DFT results

We ran r²SCAN+rVV10 on Br2 H1 [P-1, triclinic] and found that its cell volume V (6 atoms) is 148.7 Å³. We ran DFT-PBEsol on Cd1 Hg1 S1 Se1 [P3m1, trigonal] and found that its cell volume V is 107.1 Å³, its number of formula units Z is 1 and its volume per atom is 26.78 Å³. We ran MACE-MPA-0 (machine-learned potential) on Cr2P2O7 [C2/m] (remark: not the ground state) and found that its cell volume V is 266.9 Å³ and its number of formula units Z is 2. We ran r²SCAN+U on Egyptian blue (CaCuSi<sub>4</sub>O<sub>10</sub>) and found that its cell volume V (Z = 4) is 809.6 Å³ and its volume per atom is 12.65 Å³. When intermetallic Hf<sub>2</sub>Cu<sub>4</sub>ZnAl [P-3m1, trigonal] is calculated with DFT-r2SCAN, the cell volume V (Z = 1) is 118.9 Å³. When PtSe<sub>2</sub> (platinum diselenide) [P-3m1, trigonal] is calculated with DFT-PBE (remark: it relaxed far from the starting structure), the cell volume V (3 atoms) is 79.20 Å³. When Se2 Sn1 Te1 Zn2 [P-3m1, trigonal] is calculated with SevenNet-l3i5 (machine-learned potential), the cell volume V (6 atoms) is 140.5 Å³ and the volume per atom is 23.42 Å³. We ran DFT (LDA) on Pt2SSe3 [Cm] and found that its cell volume V is 226.2 Å³ and its number of formula units Z is 2. When WTaRuNi [Pmmm] is calculated with SCAN, the cell volume V (Z = 1) is 56.10 Å³. We ran DFT-r2SCAN on ordered Ba<sub>2</sub>CdAs<sub>1.5</sub>P<sub>0.5</sub> [Cm, monoclinic] and found that its cell volume V is 647.7 Å³, its number of atoms in the cell is 20 and its volume per atom is 32.39 Å³. We ran r²SCAN+rVV10 on kurnakovite (MgB<sub>3</sub>O<sub>3</sub>(OH)<sub>5</sub>·5H<sub>2</sub>O) and found that its cell volume V (Z = 2) is 480.0 Å³. When intermetallic Nb<sub>2</sub>Ga<sub>3</sub> [P4/m, tetragonal] is calculated with DFT-r2SCAN, the cell volume V (Z = 2) is 162.3 Å³. When CaAg<sub>2</sub>Ge<sub>2</sub> (calcium silver germanide) [I4/mmm, tetragonal] is calculated with DFT-PBEsol, the cell volume V (10 atoms) is 198.4 Å³ and the volume per atom is 19.84 Å³. We ran PBE+D3 on KLiAgI<sub>3</sub> (potassium lithium silver iodide) [Pmm2, orthorhombic] and found that its cell volume V is 215.5 Å³, its number of formula units Z is 1 and its volume per atom is 35.92 Å³. When ilmenite-type NaNbO3 [R-3] is calculated with PET-OMAD-S (machine-learned potential), the cell volume V (hexagonal axes) is 386.8 Å³, the number of atoms in the cell is 30 and the volume per atom is 12.89 Å³. We ran MS1 on SnGe3Pb6 [I-4m2] and found that its cell volume V is 699.4 Å³ and its number of formula units Z is 2. We ran DFT-r2SCAN on intermetallic Lu<sub>2</sub>ScTl<sub>3</sub> [P4/mmm, tetragonal] and found that its cell volume V is 146.8 Å³ and its number of formula units Z is 1. When intermetallic MnCu<sub>2</sub>Zn<sub>6</sub> [C2/m, monoclinic] is calculated with DFT-PBEsol (remark: not the ground state), the cell volume V is 234.2 Å³ and the number of formula units Z is 2. When white tin (tin) is calculated with GFN1-xTB (tight binding), the cell volume V (4 atoms) is 88.90 Å³. We ran DFT-PBEsol on intermetallic Hf<sub>2</sub>NiAl<sub>3</sub> [R-3m, rhombohedral] and found that its cell volume V (hexagonal axes) is 286.1 Å³, its number of atoms in the cell is 18 and its volume per atom is 15.90 Å³. When intermetallic FeMnNi<sub>3</sub> [Cmcm, orthorhombic] is calculated with DFT-PBEsol, the cell volume V is 221.4 Å³, the number of formula units Z is 4 and the volume per atom is 11.07 Å³. When Ca<sub>2</sub>AgCl<sub>5</sub> (calcium silver chloride) [Cm, monoclinic] is calculated with r²SCAN+rVV10, the cell volume V (16 atoms) is 419.2 Å³. When As2S9 [I213] is calculated with rev-vdW-DF2, the cell volume V (44 atoms) is 3942 Å³. When Ru2CeSi2 [I4/mmm, #139] is calculated with DFT-PBEsol, the cell volume V (Z = 2) is 166.0 Å³. When chalcopyrite lithium indium telluride is calculated with DFT-r2SCAN, the cell volume V is 540.6 Å³ and the number of formula units Z is 4. We ran r²SCAN+U on Cu<sub>2</sub>GaO<sub>2</sub>(BO<sub>3</sub>) ludwigite and found that its cell volume V (Z = 4) is 344.5 Å³. We ran HISS+SOC on intermetallic Mg<sub>6</sub>CuAg [I4/mmm, tetragonal] and found that its cell volume V (Z = 2) is 318.9 Å³. We ran DFT-PBEsol on intermetallic LaPd [Cmcm, orthorhombic] and found that its cell volume V is 196.3 Å³ and its number of atoms in the cell is 8. When intermetallic AgGa [Pm-3m, cubic] is calculated with PET-OMAD-S (machine-learned potential), the cell volume V is 33.64 Å³ and the number of formula units Z is 1. We ran vdW-DF-cx on Se1 Te5 Ti3 [R3, rhombohedral] and found that its cell volume V (hexagonal axes, Z = 3) is 675.9 Å³. We ran DFT-r2SCAN on ZrTi2N3 [I4/mmm] and found that its cell volume V is 125.9 Å³ and its number of formula units Z is 2. When intermetallic Sr<sub>2</sub>Ag<sub>3</sub>Au [Cm, monoclinic] is calculated with DFT-r2SCAN, the cell volume V (12 atoms) is 302.5 Å³ and the volume per atom is 25.21 Å³.